First-principles data

- MgGa2SnAs4 (space group I-42m): r2SCAN+rVV10 volume of the unit cell 397.4 Å³, number of atoms in the cell 16, volume per atom 24.84 Å³
- IrPd (space group I41/amd): HISS volume of the unit cell (Z = 4) 112.7 Å³
- cerium(IV) molybdate (space group P-3m1): r2SCAN+rVV10 volume of the unit cell (Z = 1) 165.2 Å³, volume per atom 15.02 Å³
- Sc6AlAs2 (space group P-62m): r²SCAN volume of the unit cell (Z = 1) 189.3 Å³